With r2SCAN, we obtain for Mg3Al6Si2C8 (P2_1/c) a magnetic moment of 0.0 μB/atom.
With r2SCAN, we obtain for calcium copper selenite (C2/c) a magnetic moment of 0.0 μB/atom.
With r2SCAN, we obtain for alpha-ZnP2O6 (C2/c) a magnetic moment of 0.0 μB/atom.
With r2SCAN, we obtain for NaBaYF6 (P3) a magnetic moment of 0.0 μB/atom.
With HSE06, we obtain for AgZn2InTe4 (I-42m) a magnetic moment of 0.0 μB/atom.
Calculations on CaMn2O5 (Pmmn) with r2SCAN (remark: not the ground state) yield a magnetic moment of 0.8 μB/atom.
Calculations on the (11-20) face of CoPdNi4 (P3m1) (3.8 Å thin film) with AM05 yield a magnetic moment of 0.9 μB/atom.
With r2SCAN+U, we obtain for BaV4O8 (C2/m) a magnetic moment of 0.5 μB/atom.
Calculations on Ti4ZnBi2 (I4/mcm) with r2SCAN yield a magnetic moment of 0.7 μB/atom.
Calculations on Cu2HgGeTe3S (Cm) with r2SCAN+rVV10 yield a magnetic moment of 0.0 μB/atom.
With r2SCAN+U, we obtain for CaV2(PO4)2 (C2/c) a magnetic moment of 0.0 μB/atom.
Calculations on Sc2Nb2VIn (P4/mmm) with PBEsol yield a magnetic moment of 0.0 μB/atom.